Simulation summary

## BaO(100) (Fm3̄m) grown on SnO₂(100) (P4₂/mnm)
r2SCAN+rVV10 with HSE06 band edges results
valence band offset E_v(BaO) − E_v(SnO₂): 2.75 eV
conduction band offset E_c(BaO) − E_c(SnO₂): 3.12 eV

## CuZrVS4 (Imma)
r2SCAN + spin-orbit coupling results
magnetic polarization J (spin only): 0.18 T

## Y6IrTe2 (P-62m)
r2SCAN+rVV10 results
magnetization: 0.034 T
spin polarization P at the Fermi energy: 12 %

## orthorhombic Ti₄PN₂ (Cmcm)
DFT-r2SCAN results
remark: metallic, and in good metals electrons carry most of the heat
Pugh ratio (K/G): 1.93
longitudinal speed of sound: 8.49 km/s
sound velocity v_T (shear mode): 4.70 km/s
average sound velocity: 5.23 km/s
Debye temperature: 684 K
amorphous limit of the lattice thermal conductivity: 1.9 W/(m K)

## monoclinic Cd₂Si₂AsSb₃ (C2)
r2SCAN+rVV10 results
enthalpy of formation: 0.00 eV per atom

## monoclinic Y₄CI₅ (C2/m)
r2SCAN+rVV10 results
DOS at the Fermi level (SOC included): 0.44 per eV per atom

## orthorhombic Sc₆Ga₅Al (Immm)
DFT-r2SCAN results
imaginary part of the interband dielectric function at 0.5 eV: 13
imaginary part of the interband dielectric function at 0.75 eV: 16
imaginary part of the interband dielectric function at 1 eV: 23
imaginary part of the interband dielectric function at 1.25 eV: 40
imaginary part of the interband dielectric function at 1.5 eV: 39
imaginary part of the interband dielectric function at 2 eV: 27

## cubic ordered BaTe₀.₇₅Se₀.₂₅ (Pm3̄m)
evGW@r2SCAN results
calculated band-gap energy: 3.17 eV

## Li3Fe(CO3)(PO4) (P21/m)
r2SCAN+U results
magnetic moment per atom: 0.00 μB/atom

## trigonal CsTlCdCl₆ (P312)
r2SCAN+rVV10 results
electron density-of-states effective mass: 1.3 m_0
effective density of states in the conduction band at room temperature: 3.8e+19 cm⁻³
spacing of the two lowest CBs: 2.42 eV
hole effective mass m_h*: 10 m_0
valence-band density-of-states effective mass: 19 m_0
N_v at room temperature: 2.1e+21 cm⁻³

## (100) orthorhombic VBiO₃ surface (Pnma), 11.2 Å thin film
DFT-HSE06 results
magnetic moment per atom: 0.40 μB/atom

## rhombohedral MgHf₂ZrIr₄ (R3̄m)
DFT-r2SCAN results
Hf 5d partial density of states at the Fermi level per eV per Hf atom: 0.44
Zr 4d partial density of states at the Fermi level per eV per Zr atom: 0.46
Ir 5d partial density of states at the Fermi level per eV per Ir atom: 0.79

## orthorhombic TaPt₂ (Cmcm)
DFT-r2SCAN results
r2SCAN logarithmically averaged phonon energy ħω_log: 9.6 meV
defect-free London length λ_L with the r2SCAN functional: 54 nm
intrinsic coherence length ξ_0 from r²SCAN: 2550 nm
λ⟨ω²⟩: 58 meV²

## monoclinic NaSm(SeO₃)(SeO₄) (P2₁/c)
DFT-r2SCAN results
electron density-of-states effective mass: 2.4 m_0
effective density of states in the conduction band at room temperature: 9.3e+19 cm⁻³
spacing of the two lowest CBs: 0.26 eV
hole effective mass m_h*: 5.7 m_0
valence-band density-of-states effective mass: 4.8 m_0
N_v at room temperature: 2.6e+20 cm⁻³

## delta1-molybdenum mononitride
DFT-r2SCAN results
enthalpy of formation: -0.41 eV per atom
measured: MoN (phase not stated): formation enthalpy = -70 kJ/mol

## tetragonal V₂MoSn (P4/mmm)
DFT-r2SCAN results
reflectivity at 450 nm: 54 %
reflectivity at 550 nm: 56 %
reflectivity at 633 nm: 56 %
reflectivity at 650 nm: 56 %

## orthorhombic RbFe₂Te₃ (Cmcm), Rb 3d5/2
DFT-HSE06 results
E_B measured from E_VBM: 108.59 eV

## hexagonal VAs (vanadium arsenide) (P6₃/mmc)
r2SCAN+rVV10 results
mass density: 6.47 g/cm³
E_hull (compound itself excluded from the hull): -81 meV atom⁻¹
E_coh: 4.67 eV per atom
electronic density of states at the Fermi level N(E_F): 0.31 per eV per atom
measured: VAs (Pnma): density = 6.28 g/cm³

## Ca4AlGe3 (Pmm2)
DFT-r2SCAN results
remark: metallic, and in good metals electrons carry most of the heat
Pugh ratio (K/G): 1.32
longitudinal speed of sound: 5.44 km/s
sound velocity v_T (shear mode): 3.34 km/s
average sound velocity: 3.69 km/s
Debye temperature: 373 K
amorphous limit of the lattice thermal conductivity: 0.78 W/(m K)

## orthorhombic In₄GaBSb₆ (C222)
DFT-r2SCAN results
mass density: 5.695 g/cm³
average nearest-neighbor distance: 2.616 angstrom
length of lattice vector a: 6.239 angstrom
unit cell dimension b: 19.01 angstrom
lattice parameter c: 6.247 angstrom
average first-shell bond length around the Sb site: 2.657 angstrom

## hexagonal AlTe (aluminum monotelluride) (P6̄m2)
r2SCAN+rVV10 results
enthalpy of formation: -0.44 eV per atom

## tetragonal K₄YPu₃O₁₂ (I4/mmm)
DFT-r2SCAN results
distance to the convex hull: 28 meV atom⁻¹
E_coh: 5.33 eV per atom
mass density: 6.28 g/cm³
ΔH_f (incl. SOC): -2.825 eV per atom

## SiO2 (Cc)
DFT-PBEsol results
frequency of the lowest Γ-point optical mode (negative values denote imaginary frequencies): 36.24 cm⁻¹
relative permittivity ε_r (electronic contribution, averaged over directions): 2.222
directionally averaged long-wavelength refractive index: 1.491
measured: refractive index = 1.47 (tridymite, at 589 nm, average over directions); SiO2 (amorphous): electronic permittivity = 2.13

## Y2Zr2O7 (C2/m)
DFT-PBEsol results
average volume per atom: 16.1 Å³ per atom

## amorphous 80Al₂O₃–20P₂O₅ (mol%)
r2SCAN+rVV10 results
remark: a learned potential made the glass
ρ: 2.85 g/cm³

## AlSb₀.₈₁₂₅As₀.₁₈₇₅/In₀.₅₆₂₅Ga₀.₄₃₇₅As₀.₀₆₂₅P₀.₉₃₇₅ heterojunction on InP(001)
HSE06 + spin-orbit coupling results
conduction band offset E_c(In0.5625Ga0.4375As0.0625P0.9375) − E_c(AlSb0.8125As0.1875): -0.420 eV
valence band offset E_v(AlSb0.8125As0.1875) − E_v(In0.5625Ga0.4375As0.0625P0.9375): 0.545 eV
calculated energy gap of AlSb0.8125As0.1875: 1.197 eV
calculated energy gap of In₀.₅₆₂₅Ga₀.₄₃₇₅As₀.₀₆₂₅P₀.₉₃₇₅: 1.322 eV

## rhombohedral Bi₂Se₂S (R3̄m), at T = 600 K
r2SCAN+rVV10 results
phononic part of the thermal conductivity for heat flow along the crystallographic a axis: 1.6 W/(m K)
LTC along the b-axis: 1.6 W/(m K)

## Ba2Au6AlBi (R-3m)
DFT-r2SCAN results
average Bader charge of Ba: 1.41 e
average Bader charge of Au: -0.81 e
average Bader charge of Al: 2.04 e
average Bader charge of Bi: 0.02 e

## monoclinic Au₄GaSn₂Sb (P2/m)
DFT-r2SCAN results
mean Bader atomic volume of gold: 24.7 Å³
mean Bader atomic volume of gallium: 15.2 Å³
mean Bader atomic volume of tin: 20.4 Å³
mean Bader atomic volume of antimony: 21.9 Å³

## trigonal YMgCuP₂ (P3m1)
DFT-r2SCAN results
average LO phonon energy: 34 meV

## tetragonal Cu₃Ag (P4/mmm)
DFT-r2SCAN results
unscreened Drude plasma energy: 8.66 eV
lowest bare plasma energy over all polarisations: 8.48 eV
plasmonic FOM (−Re ε/Im ε) at 633 nm: 1.9
solar-weighted absorptance of an optically thick sample: 18 %
T_vis of a 10 nm film: 43 %
width of the energy range where the principal components of Re ε differ in sign: 0.00 eV

## monoclinic NiRh₂Pt₆ (C2/m)
DFT-r2SCAN results
DOS at the Fermi level (SOC included): 1.20 per eV per atom
cohesive energy per atom with spin-orbit coupling (SOC): 5.15 eV per atom